{"formula": "monoclinic RbYHg₂F₈", "sg": "C2/m", "xc": "r2SCAN", "unit cell volume [Å³]": 385.4, "number of formula units Z": 2}
{"formula": "hexagonal hafnium nitride (HfN)", "sg": "P6₃/mmc", "xc": "PET-OMAD-S (machine-learned potential)", "unit-cell volume (4 atoms) [Å³]": 45.37, "volume per atom [Å³]": 11.34}